Calculated properties

Ta2RuAl3 in P63/mmc, neutral tantalum antisite on the ruthenium site (Ta_Ru), 36 atoms per supercell / DFT (LDA) / electronic density of states near the Fermi level (within about 0.4 eV): 0.659 states/eV per atom
BaSrAuGeSi2 in Fmmm / DFT-r2SCAN / interband imaginary permittivity ε″ at 3 eV: 12 / interband imaginary permittivity ε″ at 5 eV: 7.3
ordered Mg0.25Zn0.75S(001) slab in Pm, terminated by ZnS over ZnS and ZnS, from the bulk band edges / DFT-r2SCAN / CBM depth below vacuum: 3.66 eV
TaMoGa in I4mm / rSCAN / electronic density of states near the Fermi level (within about 0.2 eV): 0.311 states/eV per atom / ⟨vF⟩: 3.687 10⁵ m/s
Ag2CdSnSe3S in Cm, selenium-site vacancy (V_Se), Wyckoff site 2a, (x, y, z) = (0.63, 0, 0.23), atomic chemical potentials minimizing the defect formation energy / r2SCAN+rVV10 with HSE06 band edges (remark: further charges may be stable) / formation energy at the VBM for charge state +2: 1.47 eV / formation energy at the VBM for charge state +1: 1.93 eV / formation energy at the VBM for charge state 0: 1.69 eV
La4IrNSe2 in P2/m / r2SCAN+rVV10 / zz component of the N electric-field-gradient tensor in its principal axis system: -3.51 ×10²¹ V/m² / EFG asymmetry parameter η at the N site: 0.03 / unsigned quadrupole coupling constant (QCC) of N: 1.73 MHz / highest N NQR frequency: 1.31 MHz
Lu6AsS4 in Cmcm / HISS / electronic density of states near the Fermi level (within about 0.4 eV): 0.392 states/eV per atom
Ba2Cu2O5 in Pna21 / DFT-r2SCAN (remark: signs depend on the cell's orientation) / frequency-doubling coefficient d33: -34.6 pm/V / frequency-doubling coefficient d32: -0.49 pm/V / frequency-doubling coefficient d31: 0.38 pm/V